Calculated properties

hexagonal Nb4AuC3 in P6_3/mmc, No. 194 / LDA / unit-cell volume (Z = 2): 201.8 Å³